DFT results

amorphous In83Hf17 oxide was studied in r2SCAN+rVV10 (remark: a learned potential made the glass), where its density equals 7.277 g/cm³, its Young's modulus equals 113.539 GPa, its mean coordination of the cations equals 5.753, its mean bond length equals 2.150 Å and its formation energy equals -2.146 eV/atom. RbCrV3O8 (space group Cm) was studied in r2SCAN+U, where its density equals 4.73 g/cm³ and its energy above competing phases equals 18 meV/atom. Within r²SCAN, spinel Y₂MgS₄ is found to have a density of 3.17 g/cm³, an energy above competing phases of 11 meV/atom and a cohesive energy of 5.30 eV/atom. When Y2MgS4 (α, Yb3S4 type, Pnma) is measured, the density is 3.64 g/cm³ (low-temperature modification, X-ray). ordered Zn₀.₂₅Cd₀.₂₅Hg₀.₅Te (space group P4̄2m, no. 111) was studied in r²SCAN, where its density equals 6.731 g/cm³, its mean distance to the nearest neighbour equals 2.733 Å, its lattice constant a equals 6.460 Å, its lattice constant c equals 6.440 Å, its mean distance from Hg to its 4 nearest neighbours equals 2.842 Å and its mean distance from Cd to its 4 nearest neighbours equals 2.832 Å. RaRhF₆ (space group R3̄m, no. 166) was studied in r²SCAN, where its density equals 5.99 g/cm³. Within r2SCAN+rVV10, amorphous Ge37Se63 (remark: a learned potential made the glass) is found to have a density of 4.328 g/cm³, a Young's modulus of 19.196 GPa, a mean coordination of 2.710, a mean bond length of 2.393 Å and a formation energy of -0.192 eV/atom. amorphous (HfO₂)₀.₅₉₄(SiO₂)₀.₃₆₅(Ta₂O₅)₀.₀₄₂ was studied in r2SCAN+rVV10 (remark: a learned potential made the glass), where its density equals 6.690 g/cm³, its Young's modulus equals 106.107 GPa, its mean coordination of the cations equals 5.365, its mean bond length equals 1.965 Å and its formation energy equals -3.364 eV/atom. amorphous (SiO₂)₀.₇₂₆(Al₂O₃)₀.₂₁₇(Y₂O₃)₀.₀₅₇ was studied in r2SCAN+rVV10 (remark: a learned potential made the glass), where its density equals 2.813 g/cm³, its Young's modulus equals 81.633 GPa, its mean coordination of the cations equals 4.279, its mean bond length equals 1.771 Å and its formation energy equals -3.093 eV/atom. amorphous Hf56Si44 oxynitride with 35% N was studied in r2SCAN+rVV10 (remark: a learned potential made the glass), where its density equals 6.636 g/cm³, its Young's modulus equals 126 GPa, its mean coordination of the cations equals 4.98, its mean bond length equals 1.963 Å and its formation energy equals -2.63 eV/atom. Within r²SCAN, CoNi12Al3 (space group P4/mmm) is found to have a density of 8.05 g/cm³. MnP-type WP (space group Pnma, no. 62) was studied in r2SCAN+rVV10, where its density equals 12.35 g/cm³, its cohesive energy equals 6.38 eV/atom and its states at Fermi level equals 0.366 per eV per atom. Experimentally, it has a density of 12.3 g/cm³ (MnP-type). Ag₂Ge₂RuS₅ (space group R3̄m, no. 166) was studied in r2SCAN+rVV10, where its density equals 5.50 g/cm³, its energy above competing phases equals 215 meV/atom, its cohesive energy equals 3.84 eV/atom and its states at Fermi level equals 0.62 per eV per atom. rock-salt MnN (space group Fm-3m) was studied in r²SCAN, where its density equals 6.23 g/cm³, its energy above competing phases equals -97 meV/atom, its cohesive energy equals 4.60 eV/atom and its states at Fermi level equals 0.30 per eV per atom. Within r²SCAN, amorphous Co₇₃Y₁₉Hf₈ (remark: a learned potential made the glass) is found to have a density of 8.104 g/cm³ and a formation energy of -0.020 eV/atom. Within r²SCAN, Sr₂TeF₂ (space group I4/mmm, no. 139) is found to have a density of 4.96 g/cm³, an energy above competing phases of 16 meV/atom and a cohesive energy of 4.86 eV/atom. La₂Ni₄AgAs₃ (space group P4̄m2, no. 115) was studied in r²SCAN, where its density equals 8.13 g/cm³. Within PBEsol, Pu₂Pt₂Ga (space group P4/mbm, no. 127) (remark: not the ground state) is found to have a density of 15.37 g/cm³, a mean distance to the nearest neighbour of 2.784 Å, a lattice constant a of 7.285 Å, a lattice constant c of 3.860 Å and a mean distance from the Ga site to its 4 nearest neighbours of 2.837 Å. Within HSE06, PbBeZn₂Te₄ (space group P3m1, no. 156) is found to have a density of 5.791 g/cm³, a mean distance to the nearest neighbour of 2.633 Å, a lattice constant a of 4.265 Å, a lattice constant c of 15.61 Å and a mean distance from the Te site to its first shell of neighbours of 2.611 Å. Y₂H₂Te₃Se (space group Pm, no. 6) was studied in HSE06+D3, where its density equals 4.599 g/cm³, its mean distance to the nearest neighbour equals 2.291 Å, its lattice constant a equals 5.875 Å, its lattice constant b equals 4.325 Å, its lattice constant c equals 9.120 Å and its β of the conventional cell equals 91.17 °. Mo3Al2C (space group P4132) (+1.5% biaxial strain in the (110) plane) was studied in r²SCAN, where its density equals 7.171 g/cm³, its mean distance to the nearest neighbour equals 2.289 Å, its shortest distance from Mo to its first shell of neighbours equals 2.146 Å, its longest distance from Mo to its first shell of neighbours equals 2.186 Å and its strain normal to the (110) plane equals -1.332 %. Within r2SCAN+rVV10, Te₂S₅ (space group P2/c, no. 13) is found to have a density of 3.42 g/cm³, an energy above competing phases of 49 meV/atom and a cohesive energy of 2.86 eV/atom. Within r2SCAN+rVV10, LiGe₂Te₃ (space group Pnma, no. 62) is found to have a density of 5.52 g/cm³, an energy above competing phases of 45 meV/atom, a cohesive energy of 3.16 eV/atom and a states at Fermi level of 0.20 per eV per atom. Within r²SCAN, Sr₂Pd₂In (space group C2/c, no. 15) is found to have a density of 6.50 g/cm³, an energy above competing phases of -36 meV/atom, a cohesive energy of 3.55 eV/atom and a states at Fermi level of 0.31 per eV per atom. Within r²SCAN, CdTiTa (space group P4/nmm, no. 129) is found to have a density of 10.17 g/cm³, a mean distance to the nearest neighbour of 2.854 Å, a lattice constant a of 3.301 Å, a lattice constant c of 10.22 Å and a mean distance from the Cd site to its 13 nearest neighbours of 3.112 Å.